Calculated properties

ZrNi$_3$Ge$_2$ (zirconium nickel germanide) (space group P6$_3$/mmc), with the lattice vectors of TiNi$_3$Ge$_2$ by r2SCAN meta-GGA => mean distance to the nearest neighbour 2.426 Å, mean distance from the Zr site to its 14 nearest neighbours 2.763 Å
MnNi2P (space group Pnma) by r2SCAN meta-GGA => states at the Fermi level 0.35 per eV per atom
LaRhSn2 (space group Cmcm) by r2SCAN meta-GGA => nearest neighbours (Rh–Sn) 2.75 Å, nearest neighbours (La–Rh) 3.05 Å
Zr-Al compound Zr$_3$Al (space group Pmmn) by TM => calculated band gap 0.0 eV; vs lab value: Zr3Al (Pm-3m): band gap 0 eV (a metal, no gap)
Li$_2$PrAlO$_4$ (lithium praseodymium aluminum oxide) (space group I$\bar{4}$2m) by r2SCAN meta-GGA => volume 11 Å³ per atom
Ba$_2$CaPd$_4$Sb$_3$ (barium calcium palladium antimonide) (space group P$\bar{4}$m2) by r2SCAN+rVV10 => resistivity times mean free path along worst axis 49.6 ×10⁻¹⁶ Ω m²
CaAu$_6$Sb$_2$ (calcium gold antimonide) (space group C2/m) by r2SCAN meta-GGA => states at Fermi level with spin-orbit coupling 0.32 per eV per atom
Sc2Fe3Ge (space group P63/mmc) by r2SCAN meta-GGA => largest spin moment within a sphere 2.47 μB, best other order less best altermagnet -328 meV per magnetic atom